| Crystal | Space group | Method | Calculated least direct gap [eV] | Calculated band gap with spin-orbit coupling [eV] |
|---|---|---|---|---|
| C21H17N | P-1, No. 2 | HSE06 | 2.84 | 2.84 |